stannite Cu2HgGeS4 [I-42m] by PET-OMAD-S (machine-learned potential) => unit-cell volume (16 atoms) 310.9 Å³
Fe2O5Ra2 [P4/mmm, tetragonal] by r2SCAN+U => unit-cell volume 135.9 Å³, number of formula units Z 1
iridarsenite (iridium diarsenide) [P21/c, monoclinic] by r2SCAN+rVV10 => unit-cell volume (12 atoms) 209.8 Å³
BiP3Y2 [P-6m2, hexagonal] by PET-MAD-S 1.6 (machine-learned potential) => unit-cell volume (6 atoms) 145.3 Å³
PdFe [Pm-3m] by DFT-r2SCAN (remark: not the ground state) => unit-cell volume (Z = 1) 28.29 Å³
CdHg6Te7 [R3m, rhombohedral] by DFT-HSE06 => unit-cell volume (hexagonal axes) 1483 Å³, number of formula units Z 3, volume per atom 35.32 Å³
Y(OH)F2·H2O [P21/c] by r2SCAN+rVV10 => unit-cell volume 578.6 Å³, number of atoms in the cell 64
InN4NbTi [Ima2, orthorhombic] by DFT-r2SCAN => unit-cell volume (Z = 4) 345.2 Å³
InNiY [P-62m, hexagonal] by DFT-r2SCAN => unit-cell volume (Z = 3) 180.2 Å³
Fe2CoB [Pna21] by DFT-PBE => unit-cell volume (Z = 4) 154.9 Å³
HgF2 [Pnma] by DFT-r2SCAN => unit-cell volume 156.6 Å³, number of atoms in the cell 12
HfO5W [P-1, triclinic] by r2SCAN+rVV10 => unit-cell volume (70 atoms) 840.7 Å³, volume per atom 12.01 Å³
LaMgPd2 [Fm-3m, cubic] by r2SCAN+rVV10 => unit-cell volume (Z = 4) 333.8 Å³
Ba6Bi4O [P4/mnc] by r2SCAN+rVV10 => unit-cell volume (22 atoms) 856.5 Å³
alpha-NbPd3 by DFT-r2SCAN => unit-cell volume 122.1 Å³, number of atoms in the cell 8
TaN [P-62m] by WC => unit-cell volume (6 atoms) 67.81 Å³
LiHgI [Cmcm] by r2SCAN+rVV10 => unit-cell volume 415.6 Å³, number of formula units Z 4
GeSiW [F222, orthorhombic] by SevenNet-l3i5 (machine-learned potential) (remark: doubtful: it relaxed to a cell whose proportions differ from the given one's by over 8%) => unit-cell volume 354.3 Å³, number of formula units Z 8, volume per atom 14.76 Å³
Sb5Ga3N4As4 [R3m] by PET-MAD-S 1.6 (machine-learned potential) => unit-cell volume (hexagonal axes, 48 atoms) 1087 Å³, volume per atom 22.64 Å³
Sr3EuCl8 [I4/mmm] by r2SCAN+rVV10 => unit-cell volume (Z = 2) 667.9 Å³
cobalt monogermanide [P6/mmm, hexagonal] by DFT-r2SCAN => unit-cell volume 80.76 Å³, number of atoms in the cell 6
AgGdS2 [R-3m, rhombohedral] by DFT-HSE06 => unit-cell volume (hexagonal axes) 262.9 Å³, number of formula units Z 3, volume per atom 21.91 Å³
CGe4Pb4Sn [R3m, rhombohedral] by MS2 => unit-cell volume (hexagonal axes, Z = 3) 853.6 Å³
sulphur dioxide [Pmc21, orthorhombic] by HSE06+D3 => unit-cell volume (Z = 4) 171.4 Å³